First-principles data

* pyrochlore Gd2Mn2O7: r²SCAN+U unit cell volume 1002 Å³, number of atoms in the cell 88
* trigonal Cs3Bi2Br9: r²SCAN+D4 cell volume 543.2 Å³, number of formula units Z 1